DFT results

At the r2SCAN+U+rVV10 level, CsNi2GeO3(AsO4) (space group R-3) shows a cell volume V (hexagonal axes) of 961.2 Å³, a number of atoms in the cell of 72 and a volume per atom of 13.35 Å³.
According to DFT (r2SCAN), AlIn2ScN4 (space group C2/m, no. 12) has a cell volume V of 180.9 Å³ and a number of formula units Z of 2.
According to DFT (PBEsol), Hf2GeAs3 (space group P-4m2, no. 115) has a cell volume V of 108.8 Å³, a number of atoms in the cell of 6 and a volume per atom of 18.14 Å³.
At the DFT (r2SCAN) level, Mg2MnC3N6 (space group P-3m1, no. 164) shows a cell volume V of 132.5 Å³ and a number of formula units Z of 1.
According to DFT (r2SCAN), Ca3Sr2Si5 (space group Cmcm, no. 63) has a cell volume V of 1011 Å³ and a number of formula units Z of 4.
At the DFT (r2SCAN) level, ordered Rb0.5Na0.5F (space group P4/nmm, no. 129) shows a cell volume V (8 atoms) of 143.0 Å³.
At the N12 level, Hg4MgS3Te2 (space group R3m, no. 160) shows a cell volume V (hexagonal axes) of 869.0 Å³ and a number of formula units Z of 3.
According to DFT (r2SCAN), Ag2Mn (space group Immm, no. 71) has a cell volume V (6 atoms) of 100.3 Å³.
At the PET-MAD-S 1.6 (machine-learned potential) level, ordered Sc0.5In0.5N (space group P3m1, no. 156) shows a cell volume V (12 atoms) of 142.8 Å³.
According to DFT (r2SCAN), AuAlS2 (space group I-42d) has a cell volume V (Z = 4) of 333.3 Å³.
At the EAM (force field) level, CoPd5 (space group Cmmm) shows a cell volume V (Z = 2) of 170.5 Å³.
According to DFT (PBEsol), Lu2Se3 (space group C2/c, no. 15) has a cell volume V of 519.4 Å³ and a number of formula units Z of 4.
At the DFT (r2SCAN) level, Ni6PdFe (space group P-6m2, no. 187) shows a cell volume V of 90.79 Å³ and a number of formula units Z of 1.
At the HISS+SOC level, TaWNb2C4 (space group Cm, no. 8) shows a cell volume V (16 atoms) of 176.2 Å³ and a volume per atom of 11.01 Å³.
According to DFT (r2SCAN), BeNa2SiO4 (space group Pc, no. 7) has a cell volume V of 170.1 Å³ and a number of formula units Z of 2.
At the r2SCAN+rVV10 level, V2SiTe4 (space group P2_1/c, no. 14) shows a cell volume V of 679.8 Å³, a number of formula units Z of 4 and a volume per atom of 24.28 Å³.
According to DFT (r2SCAN), beta-NaVO3 (space group Pnma) has a cell volume V (20 atoms) of 274.0 Å³ and a volume per atom of 13.70 Å³.
According to TM, ScKTeSe (space group P1, no. 1) has a cell volume V of 344.2 Å³ and a number of atoms in the cell of 12.
At the r2SCAN+U level, Y3Mn2As2F7 (space group Immm) shows a cell volume V (28 atoms) of 501.8 Å³.
According to PET-OMat-S (machine-learned potential), PtTiSi (space group F-43m, no. 216) has a cell volume V (Z = 4) of 204.9 Å³ and a volume per atom of 17.08 Å³.
According to DFT (r2SCAN), ordered Sn0.5Ge0.5P (space group I-42d, no. 122) has a cell volume V of 363.5 Å³ and a number of atoms in the cell of 16.
At the hybrid DFT (HSE06) level, Al4CuNi2 (space group I4/mmm, no. 139) shows a cell volume V (14 atoms) of 188.9 Å³.
According to MACE-MPA-0+D3(BJ) (machine-learned potential), C4Cl3CoO4Sn (space group R3, no. 146) has a cell volume V (hexagonal axes, 39 atoms) of 807.6 Å³.
At the SevenNet-l3i5 (machine-learned potential) level, SrAu2Ag2 (space group I4/mmm) shows a cell volume V (Z = 2) of 233.9 Å³ and a volume per atom of 23.39 Å³.
At the r2SCAN+D3(BJ) level, C2H3CuClN (space group P2_1/m, no. 11) shows a cell volume V of 194.2 Å³, a number of atoms in the cell of 16 and a volume per atom of 12.14 Å³.
At the DFT-LDA level, GaIn3Se4 (space group P3m1, no. 156) shows a cell volume V of 217.7 Å³ and a number of formula units Z of 1.
At the PET-OMAD-S (machine-learned potential) level, InAg2Ti (space group F-43m, no. 216) shows a cell volume V of 280.4 Å³ and a number of formula units Z of 4.
At the B1WC level, WMg3O6 (space group R3, no. 146) shows a cell volume V (hexagonal axes, Z = 3) of 311.0 Å³.
At the PBE+D3(BJ) level, HfSSe (space group P3m1, no. 156) (remark: doubtful) shows a cell volume V (3 atoms) of 68.60 Å³.
According to MS1, NbZr2HfS8 (space group C222, no. 21) has a cell volume V (24 atoms) of 557.3 Å³.
According to PET-MAD-S 1.6 (machine-learned potential), ZrSi5N8 (space group Pm, no. 6) has a cell volume V (Z = 1) of 160.8 Å³.
At the r2SCAN+rVV10 level, NiBeCl (space group P4/nmm, no. 129) shows a cell volume V of 104.2 Å³ and a number of atoms in the cell of 6.